DFT results

Calculations on MgRhP (space group P-62m) with r²SCAN yield an energy above the ground-state hull of 26 meV/atom, an atomisation energy per atom of 4.32 eV/atom, a D(EF) of 0.25 per eV per atom, a bare linear specific-heat coefficient γb of 1.77 mJ/(mol K²) and a ρ_calc of 6.02 g/cm³.
Calculations on Y5CuSe4 (space group C2/m) with r²SCAN yield an energy above the ground-state hull of 18 meV/atom, an atomisation energy per atom of 5.15 eV/atom, a D(EF) of 0.37 per eV per atom, a bare linear specific-heat coefficient γb of 8.8 mJ/(mol K²) and a ρ_calc of 5.70 g/cm³.
With r²SCAN, we obtain for Sc3CBr3 (space group P21/m) an energy above the ground-state hull of 3 meV/atom, an atomisation energy per atom of 4.88 eV/atom, a D(EF) of 0.28 per eV per atom, a bare linear specific-heat coefficient γb of 4.55 mJ/(mol K²) and a ρ_calc of 4.32 g/cm³.
Calculations on HfTaNi4 (space group Imma) with r²SCAN yield an energy above the ground-state hull of 65 meV/atom, an atomisation energy per atom of 5.85 eV/atom, a D(EF) of 0.41 per eV per atom, a bare linear specific-heat coefficient γb of 5.82 mJ/(mol K²), a ρ_calc of 12.28 g/cm³ and a SOC-corrected formation energy of -0.374 eV/atom.
With r²SCAN, we obtain for AcFeTh2N5 (space group I4/mcm) an energy above the ground-state hull of 35 meV/atom, an atomisation energy per atom of 6.23 eV/atom, a D(EF) of 0.22 per eV per atom, a bare linear specific-heat coefficient γb of 4.68 mJ/(mol K²), a ρ_calc of 10.1 g/cm³ and a SOC-corrected formation energy of -1.335 eV/atom.
Calculations on Sc2MgGaC (space group P4/mmm) with r²SCAN yield an energy above the ground-state hull of 68 meV/atom, an atomisation energy per atom of 4.54 eV/atom, a D(EF) of 0.53 per eV per atom, a bare linear specific-heat coefficient γb of 6.20 mJ/(mol K²) and a ρ_calc of 3.75 g/cm³.
Calculations on Ca3MgAg (space group P21/m) with r²SCAN yield an energy above the ground-state hull of 69 meV/atom, an atomisation energy per atom of 2.28 eV/atom, a D(EF) of 0.73 per eV per atom, a bare linear specific-heat coefficient γb of 8.60 mJ/(mol K²) and a ρ_calc of 2.57 g/cm³.
With r²SCAN, we obtain for CaCo2SiC (space group Cmcm) an energy above the ground-state hull of 57 meV/atom, an atomisation energy per atom of 5.05 eV/atom, a D(EF) of 0.44 per eV per atom, a bare linear specific-heat coefficient γb of 5.15 mJ/(mol K²) and a ρ_calc of 5.09 g/cm³.
Calculations on Y10RhAl3 (space group P63/mmc) with r²SCAN yield an energy above the ground-state hull of 2 meV/atom, an atomisation energy per atom of 4.47 eV/atom, a D(EF) of 0.89 per eV per atom, a bare linear specific-heat coefficient γb of 29.4 mJ/(mol K²) and a ρ_calc of 4.61 g/cm³.
Calculations on Ca3AgO (space group Pm-3m) with r²SCAN yield an energy above the ground-state hull of 74 meV/atom, an atomisation energy per atom of 3.74 eV/atom, a D(EF) of 0.40 per eV per atom, a bare linear specific-heat coefficient γb of 4.65 mJ/(mol K²) and a ρ_calc of 3.65 g/cm³.
Calculations on VAgGa (space group P21/m) with r²SCAN yield an energy above the ground-state hull of 71 meV/atom, an atomisation energy per atom of 3.59 eV/atom, a D(EF) of 0.31 per eV per atom, a bare linear specific-heat coefficient γb of 2.19 mJ/(mol K²) and a ρ_calc of 8.18 g/cm³.
With r²SCAN, we obtain for ordered Pd2Sb0.5As0.5 (space group Cmc21) an energy above the ground-state hull of 0.0 meV/atom, an atomisation energy per atom of 4.05 eV/atom, a D(EF) of 0.27 per eV per atom, a bare linear specific-heat coefficient γb of 1.89 mJ/(mol K²), a ρ_calc of 10.36 g/cm³ and a SOC-corrected formation energy of -0.411 eV/atom.
With r²SCAN, we obtain for ScHfCu2 (space group Fm-3m) an energy above the ground-state hull of 61 meV/atom, an atomisation energy per atom of 4.71 eV/atom, a D(EF) of 0.81 per eV per atom, a bare linear specific-heat coefficient γb of 7.60 mJ/(mol K²), a ρ_calc of 8.66 g/cm³ and a SOC-corrected formation energy of -0.163 eV/atom.
With r²SCAN, we obtain for Mg8Ga3Ge2 (space group Cmmm) an energy above the ground-state hull of 67 meV/atom, an atomisation energy per atom of 2.49 eV/atom, a D(EF) of 0.20 per eV per atom, a bare linear specific-heat coefficient γb of 6.1 mJ/(mol K²) and a ρ_calc of 3.35 g/cm³.
Calculations on Y3RuPt2 (space group Cmmm) with r²SCAN yield an energy above the ground-state hull of 37 meV/atom, an atomisation energy per atom of 5.98 eV/atom, a D(EF) of 0.49 per eV per atom, a bare linear specific-heat coefficient γb of 6.90 mJ/(mol K²), a ρ_calc of 10.21 g/cm³ and a SOC-corrected formation energy of -0.954 eV/atom.
With r²SCAN, we obtain for LaNi (space group Pnma) an energy above the ground-state hull of 9 meV/atom, an atomisation energy per atom of 4.55 eV/atom, a D(EF) of 0.76 per eV per atom, a bare linear specific-heat coefficient γb of 3.58 mJ/(mol K²) and a ρ_calc of 7.28 g/cm³. Experimentally, LaNi (Cmcm) has a Sommerfeld coefficient of 5 mJ/(mol K²).
With r²SCAN, we obtain for Nb5Mo4Pt (space group P4/mmm) an energy above the ground-state hull of 47 meV/atom, an atomisation energy per atom of 6.24 eV/atom, a D(EF) of 0.75 per eV per atom, a bare linear specific-heat coefficient γb of 17.6 mJ/(mol K²), a ρ_calc of 10.35 g/cm³ and a SOC-corrected formation energy of -0.207 eV/atom.
Calculations on Y2MgGe2 (space group P4/mbm) with r²SCAN yield an energy above the ground-state hull of 0.0 meV/atom, an atomisation energy per atom of 4.42 eV/atom, a D(EF) of 0.25 per eV per atom, a bare linear specific-heat coefficient γb of 2.95 mJ/(mol K²) and a ρ_calc of 5.16 g/cm³.
With r2SCAN+rVV10, we obtain for SmPuSbI2 (space group P3m1) (remark: 4f levels left out) an energy above the ground-state hull of 5 meV/atom, a D(EF) of 0.47 per eV per atom, a bare linear specific-heat coefficient γb of 5.50 mJ/(mol K²), a ρ_calc of 7.06 g/cm³ and a total magnetic moment μ_tot excluding 4f electrons of 5.71 μB per formula unit.
Calculations on Ca4Hg3Sb (space group I4/mmm) with r²SCAN yield an energy above the ground-state hull of 24 meV/atom, an atomisation energy per atom of 2.29 eV/atom, a D(EF) of 0.34 per eV per atom, a bare linear specific-heat coefficient γb of 6.32 mJ/(mol K²), a ρ_calc of 6.76 g/cm³ and a SOC-corrected formation energy of -0.798 eV/atom.
Calculations on Ag8Si (space group I4/mmm) with r²SCAN yield an energy above the ground-state hull of 99 meV/atom, an atomisation energy per atom of 2.97 eV/atom, a D(EF) of 0.27 per eV per atom, a bare linear specific-heat coefficient γb of 5.67 mJ/(mol K²) and a ρ_calc of 9.68 g/cm³.
With r²SCAN, we obtain for WMoSn (space group I4/mmm) an energy above the ground-state hull of 47 meV/atom, an atomisation energy per atom of 5.58 eV/atom, a D(EF) of 0.26 per eV per atom, a bare linear specific-heat coefficient γb of 1.83 mJ/(mol K²), a ρ_calc of 11.81 g/cm³ and a SOC-corrected formation energy of 0.051 eV/atom.
With r2SCAN+rVV10, we obtain for KEuSiSe4 (space group P21/m) an energy above the ground-state hull of 4 meV/atom, an atomisation energy per atom of 4.01 eV/atom, a D(EF) of 0.62 per eV per atom, a bare linear specific-heat coefficient γb of 10.29 mJ/(mol K²) and a ρ_calc of 4.60 g/cm³.
Calculations on perovskite LaTiO3 (space group Pnma) with r²SCAN yield an energy above the ground-state hull of 0.0 meV/atom, an atomisation energy per atom of 6.95 eV/atom, a D(EF) of 0.09 per eV per atom, a bare linear specific-heat coefficient γb of 1.10 mJ/(mol K²) and a ρ_calc of 6.27 g/cm³.
Calculations on C18H12AuS12 (space group P-1) with r2SCAN+rVV10 yield an energy above the ground-state hull of 200 meV/atom, an atomisation energy per atom of 4.72 eV/atom, a D(EF) of 0.15 per eV per atom, a bare linear specific-heat coefficient γb of 14.6 mJ/(mol K²), a ρ_calc of 2.48 g/cm³ and a SOC-corrected formation energy of 0.105 eV/atom.
Calculations on SrIn2Sn3 (space group C2/c) with r²SCAN yield an energy above the ground-state hull of 101 meV/atom, an atomisation energy per atom of 2.95 eV/atom, a D(EF) of 0.47 per eV per atom, a bare linear specific-heat coefficient γb of 6.72 mJ/(mol K²), a ρ_calc of 6.55 g/cm³ and a SOC-corrected formation energy of -0.224 eV/atom.
With r²SCAN, we obtain for Rh3Se8 (space group R-3) an energy above the ground-state hull of 0.0 meV/atom, an atomisation energy per atom of 3.78 eV/atom, a D(EF) of 0.27 per eV per atom, a bare linear specific-heat coefficient γb of 7.0 mJ/(mol K²) and a ρ_calc of 7.16 g/cm³.
Calculations on Y3ZnIn2 (space group P-3m1) with r²SCAN yield an energy above the ground-state hull of 39 meV/atom, an atomisation energy per atom of 3.64 eV/atom, a D(EF) of 0.60 per eV per atom, a bare linear specific-heat coefficient γb of 8.52 mJ/(mol K²) and a ρ_calc of 6.15 g/cm³.
Calculations on Sc5Ni2As (space group I4/mcm) with r²SCAN yield an energy above the ground-state hull of 16 meV/atom, an atomisation energy per atom of 4.68 eV/atom, a D(EF) of 0.53 per eV per atom, a bare linear specific-heat coefficient γb of 10.00 mJ/(mol K²) and a ρ_calc of 4.66 g/cm³.
With r²SCAN, we obtain for Pt3Bi2S2 (space group I213) an energy above the ground-state hull of 51 meV/atom, an atomisation energy per atom of 4.31 eV/atom, a D(EF) of 0.19 per eV per atom, a bare linear specific-heat coefficient γb of 3.15 mJ/(mol K²), a ρ_calc of 11.56 g/cm³ and a SOC-corrected formation energy of -0.305 eV/atom.
Calculations on La2RuAu3Al4 (space group P-4m2) with r²SCAN yield an energy above the ground-state hull of 65 meV/atom, an atomisation energy per atom of 4.64 eV/atom, a D(EF) of 0.47 per eV per atom, a bare linear specific-heat coefficient γb of 11.2 mJ/(mol K²), a ρ_calc of 8.88 g/cm³ and a SOC-corrected formation energy of -0.792 eV/atom.
Calculations on Ca2HfNbAs4 (space group P2/m) with r²SCAN yield an energy above the ground-state hull of 57 meV/atom, an atomisation energy per atom of 4.70 eV/atom, a D(EF) of 0.38 per eV per atom, a bare linear specific-heat coefficient γb of 7.12 mJ/(mol K²), a ρ_calc of 6.16 g/cm³ and a SOC-corrected formation energy of -1.142 eV/atom.